First-principles data

According to a learned potential, harmonic, at constant volume, on a structure that the potential relaxed and DFT didn't, BaPtGe2 [Cmcm] has a harmonic heat capacity at 298 K by a learned potential of 96.4 J/(mol K).
At the GGA-PBEsol level, double perovskite InAgCs2Br6 shows a lowest zone-center optical phonon frequency (negative if imaginary) of 11.57 cm-1, an average linear thermal expansion coefficient at 300 K of 25.96 ppm/°C, a heat-capacity-weighted average of the mode Grüneisen parameters at 300 K of 1.787, a constant-pressure heat capacity at 300 K of 256.1 J/(mol K) and a standard entropy at 298.15 K of 554.4 J/(mol K).
According to PBEsol, harmonic, CsYCdSe3 [Cmcm] (element: Cs) has an edge ratio ν_high/ν_low of the lowest-frequency vibrational band gap calculated with PBEsol (1 if no gap opens) of 1, a zero-point vibrational energy calculated with PBEsol of 20.9 meV per atom, a S_vib (298 K, PBEsol) of 266.4 J/(mol K), an average Cs vibrational frequency (PBEsol) of 49 cm-1, a cesium mean force constant ⟨F⟩ calculated with PBEsol of 21 N/m and a DFT-PBEsol per-axis ⟨u²⟩^(1/2) of Cs at T = 0 K of 0.0537 Å.
According to r2SCAN+rVV10, harmonic, Ru2BaSb2 [I4/mmm] (element: Sb) has an ω_upper/ω_lower of the lowest phonon gap (r2SCAN, 1 if none) of 1, a r2SCAN zero-point vibrational energy of 27.1 meV per atom, a DFT (r2SCAN) vibrational entropy at T = 298 K of 188.5 J/(mol K), a centroid of the Sb-projected phonon DOS calculated with r2SCAN of 153 cm-1, an average force constant of the Sb atoms from the r2SCAN meta-GGA of 201 N/m and an RMS displacement of Sb along one axis at 0 K (r2SCAN) of 0.0351 Å.
According to a learned potential, harmonic, at constant volume, on a structure that the potential relaxed and DFT didn't, CsCdP [Cmcm] has a harmonic heat capacity at 298 K by a learned potential of 71.4 J/(mol K).
According to PBEsol, quasi-harmonic to first order, at constant pressure, with the electrons' part, if any, InRuTb2 [Fm-3m] has a molar heat capacity C_p at 300 K using the PBEsol functional of 101.2 J/(mol K).
According to GGA-PBEsol, delafossite CuInO2 [R-3m] (at 1.5 GPa) has a standard entropy at 298.15 K of 96.36 J/(mol K).
At the PET-OMAD-S (machine-learned potential) level, MgKP [P4/nmm] shows an average linear thermal expansion coefficient at 300 K of 22.35 ppm/°C, a heat-capacity-weighted average of the mode Grüneisen parameters at 300 K of 1.285, a constant-pressure heat capacity at 300 K of 71.10 J/(mol K) and a standard entropy at 298.15 K of 94.17 J/(mol K).